Compound	Symmetry	Method	avg. distance from Ir to its 8 NNs [Å]
Ti3Ru3IrRh2Al3	#44	DFT (r2SCAN)	2.623